Cu2AsO4Cl in P21/m, monoclinic / r2SCAN / magnetic moment: 0.00 μB per atom
HfCrAgS4 in Imma, orthorhombic / r2SCAN / magnetic moment: 0.00 μB per atom